Simulation summary

* Ta3Co2Si [Fd-3m]: r²SCAN magnetic moment per formula unit 2.05 μB
* In2Co3O8 [C2/m, monoclinic]: r²SCAN (remark: the magnetic order is undecided) net moment per formula unit 1.00 μB
* GeMoSe4 [P-3m1]: vdW-DF-cx M_tot 0.00 μB per formula unit
* Pt3Mo [Pmmn, orthorhombic]: r²SCAN total spin moment per formula unit 0.00 μB
* iron telluride (FeTe) [P6_3/mmc, hexagonal]: PBEsol (remark: other calculations of this phase find no net moment) total magnetic moment 1.48 μB/formula unit
* Fe2Nd5O12 [C2, monoclinic]: r²SCAN+U (remark: 4f moments left out; the magnetic order is undecided) net magnetic moment 7.00 μB/formula unit
* Mo6LuAsS7 [P1, triclinic]: r²SCAN magnetic moment per formula unit 0.00 μB
* FeScBa2O5 [Imma, orthorhombic]: PBE+U total spin moment 0.00 μB per formula unit